Cu$_{2}$Cd$_{0.25}$Mn$_{0.75}$GeS$_{4}$ (space group Pmn2$_{1}$, orthorhombic), chemically disordered alloy; DFT (r2SCAN); heat of formation -0.57 eV atom⁻¹
TaAu$_{5}$ (space group Cmmm, orthorhombic); MACE-MPA-0 (machine-learned potential) (remark: doubtful: it relaxed to a cell whose proportions differ from the given one's by over 8%); heat of formation 0.06 eV atom⁻¹
KMn$_{2}$SnBr$_{8}$ (space group P-3, trigonal); r2SCAN+U+rVV10; heat of formation -1.12 eV atom⁻¹
TlFeMo2O8 (space group P-3); r2SCAN+U+rVV10; heat of formation -1.76 eV atom⁻¹
TiV$_{2}$MoN$_{2}$ (space group Imm2, orthorhombic); SG4 (remark: doubtful: it includes the strain energy of another functional's geometry); heat of formation -0.92 eV atom⁻¹
GaSi$_{3}$N$_{5}$ (space group Pm, monoclinic); DFT (r2SCAN); heat of formation -1.07 eV atom⁻¹
RbHgClF$_{2}$ (space group P4/mmm, tetragonal); DFT (r2SCAN); heat of formation -1.87 eV atom⁻¹
Hf$_{5}$TaRu$_{4}$ (space group P4/mmm, tetragonal); DFT (r2SCAN); heat of formation -0.66 eV atom⁻¹
Y$_{4}$Ti$_{3}$SnO$_{14}$ (space group R-3m, rhombohedral); DFT (r2SCAN); heat of formation -3.44 eV atom⁻¹
La3ScIr8 (space group R3m); DFT (r2SCAN); heat of formation -0.75 eV atom⁻¹
MgNi$_{4}$P$_{2}$ (space group P4$_{2}$/mnm, tetragonal); DFT (r2SCAN); heat of formation -0.57 eV atom⁻¹
AgZn$_{16}$Ge$_{8}$Si$_{8}$As$_{31}$ (space group P1, triclinic); r2SCANh; heat of formation -0.24 eV atom⁻¹
C$_{2}$MgN$_{2}$Se$_{2}$ (space group P2$_{1}$/c, monoclinic); r2SCAN+D3(BJ)-ATM; heat of formation -0.12 eV atom⁻¹
Sr$_{2}$MgNi$_{2}$ (space group Immm, orthorhombic); DFT (r2SCAN); heat of formation 0.04 eV atom⁻¹
Ca4NiZn (space group C2/c); DFT (r2SCAN); heat of formation -0.06 eV atom⁻¹
wurtz-kesterite Li$_{2}$ZnSnS$_{4}$; DFT (PBEsol); heat of formation -0.92 eV atom⁻¹